{"formula": "tellurobismuthite (Bi2Te3)", "case": "uniaxial [11-20] strain of +1.5%", "xc": "SevenNet-l3i5+D3(BJ) (machine-learned potential)", "min. optical phonon freq. at Γ (imag. as negative) [1/cm]": 38.06}
{"formula": "rhombohedral ZnCP2", "sg": "R-3m", "xc": "PBEsol+D3(BJ)", "ΔEf [eV atom⁻¹]": 0.63}